Simulation summary

- cubic Laves phase YFe2: DFT-PBE magnetic moment per formula unit 3.15 μB
- Sc2TcSi2 [P4/mbm]: DFT-r2SCAN magnetic moment per formula unit 0.00 μB
- CdI2-type CoBr2: vdW-DF3-opt2 (remark: in its own antiferromagnetic order) magnetic moment per formula unit 0.00 μB
- GdV [C2/c]: DFT-r2SCAN (remark: the magnetic order is undecided) magnetic moment per formula unit 6.4 μB
- defect chalcopyrite HgAl2S4: r2SCAN+rVV10 magnetic moment per formula unit 0.00 μB
- Sc2Al [P-62m]: DFT-r2SCAN (remark: the magnetic order is undecided) magnetic moment per formula unit 1.04 μB
- Ti2MnB6 [R-3m]: DFT-PBEsol (remark: another spin order may be lower) magnetic moment per formula unit 2.18 μB
- Bi2ThO4Te [P4/mmm]: DFT-r2SCAN magnetic moment per formula unit 0.00 μB
- Fe2CoPt3 [P2/m]: DFT (LDA) (remark: another spin order may be lower) magnetic moment per formula unit 8.38 μB
- Bi2Si2O7 [C2/m]: DFT-r2SCAN magnetic moment per formula unit 0.00 μB
- ScCl3 [Immm]: DFT-r2SCAN magnetic moment per formula unit 0.00 μB
- Mn4Fe3Al [Immm]: DFT-r2SCAN magnetic moment per formula unit 0.00 μB